Calculated properties

cubic TlCuS (#198)
functional: r²SCAN+rVV10
unit cell volume (Z = 4): 250.1 Å³
volume per atom: 20.84 Å³

trigonal Nb3C2O2 (#164)
functional: r²SCAN
unit cell volume: 82.88 Å³
number of atoms in the cell: 7

MgNi4Sb2 (R-3m)
functional: MACE-MPA-0 (machine-learned potential)
remark: doubtful: it relaxed to a cell whose proportions differ from the given one's by over 8%
cell volume V (hexagonal axes): 334.9 Å³
number of atoms in the cell: 21

marcasite-type OsP2
functional: r²SCAN+rVV10
unit cell volume (6 atoms): 88.20 Å³